Computed values

Formula	Space group	Method	Remark	Total magnetic moment [μB per formula unit]
barium vanadium oxide (BaVO₂)	R3̄m, #166	MS-B86bl	not the ground state	2.84